First-principles data

Calculations on monoclinic Mg2VSe4F (P21/m) with PET-OMat, harmonic, on a structure that the potential relaxed and DFT didn't yield an ω_upper/ω_lower of the lowest phonon gap (MLIP, 1 if none) of 1.24, a zero-point energy from a machine-learned potential of 41.8 meV per atom and a vibrational entropy at 298 K by a learned potential of 237.6 J/(mol K).
With r2SCAN, we obtain for orthorhombic Pt2PdGe (Fmmm) an energy above the hull (EAH) of 9 meV per atom, a cohesive energy Ec of 5.20 eV/atom, a N(EF) of 0.14 per eV per atom, a bare Sommerfeld coefficient of 1.36 mJ/(mol K²), a density ρ of 15.65 g/cm3 and a spin-orbit-corrected formation energy per atom of -0.339 eV/atom.
With PBEsol+DMFT, we obtain for tetragonal MgNi6Ga (P4/mmm) (on the lattice of MgPt6Ga) a linear specific heat coefficient γ of 135.68 mJ/(mol K²).
With PBEsol+DMFT, we obtain for tetragonal Co3Ni4 (I4/mmm) (at 6 GPa) a linear specific heat coefficient γ of 125.09 mJ/(mol K²).
With r2SCAN, we obtain for Sc5InGa3 (P63/mcm) an energy above the hull (EAH) of 74 meV per atom, a cohesive energy Ec of 4.01 eV/atom, a N(EF) of 0.72 per eV per atom, a bare Sommerfeld coefficient of 15.21 mJ/(mol K²) and a density ρ of 4.96 g/cm3.
Calculations on tetragonal Ba2Sc2Ge2O (I4/mmm) with r2SCAN+rVV10 yield an energy above the hull (EAH) of 0.0 meV per atom, a cohesive energy Ec of 4.99 eV/atom, a N(EF) of 0.011 per eV per atom, a bare Sommerfeld coefficient of 0.21 mJ/(mol K²) and a density ρ of 5.10 g/cm3.
With r2SCAN, we obtain for cubic NiIrCuGe (F-43m) an energy above the hull (EAH) of 76 meV per atom, a cohesive energy Ec of 5.00 eV/atom, a N(EF) of 0.51 per eV per atom, a bare Sommerfeld coefficient of 4.80 mJ/(mol K²), a density ρ of 12.84 g/cm3 and a spin-orbit-corrected formation energy per atom of -0.111 eV/atom.
Calculations on rhombohedral Zr2BS (R-3m) with r2SCAN yield an energy above the hull (EAH) of 23 meV per atom, a cohesive energy Ec of 6.49 eV/atom, a N(EF) of 0.31 per eV per atom, a bare Sommerfeld coefficient of 2.92 mJ/(mol K²) and a density ρ of 5.68 g/cm3.